Computed values

formula & space group & case & theory & result \\
\hline
CoIrPtRh & P4mm & - & r2SCAN meta-GGA & states at the Fermi level 1.03 per eV per atom \\
R-3m B6As(10-11) on Fd-3m ZnCr2O4(110) & - & - & r2SCAN+rVV10 & work of separation 1.47 J/m²; shortest distance across 1.43 Å; interface dipole 0.507 eV \\
InNi4Sn3Y2 & P-4m2 & - & r2SCAN meta-GGA & resistivity times mean free path along worst axis 17.2 ×10⁻¹⁶ Ω m² \\
Al3InN4(001) & Cm & top layer Al, then N and N and, on the other side, top layer In, then N & r2SCAN meta-GGA & mean surface energy 2.46 J/m²; mean tensile surface stress averaged over directions 1.0 N/m \\